cubic LaTe(100) on a trigonal HfS₂(0001) substrate by r2SCAN+rVV10 (remark: this method failed a lab check: work of separation) -> work of separation 1.20 J/m^2
fcc Au(111) on an orthorhombic Ca₂Sn(001) substrate by r2SCAN+rVV10 (remark: this method failed a lab check: work of separation) -> work of separation 1.89 J/m^2
Fd-3m ScNi2(100) on P42/mnm RuO2(110) by r2SCAN+rVV10 -> work of separation 4.71 J/m^2, shortest nearest-neighbour distance across the interface 1.84 Å, work function of the film minus that of the substrate -2.22 eV
C15 LuIr₂(100) on a perovskite CaSnO₃(100) substrate by r2SCAN+rVV10 (remark: this method failed a lab check: work of separation) -> work of separation 2.86 J/m^2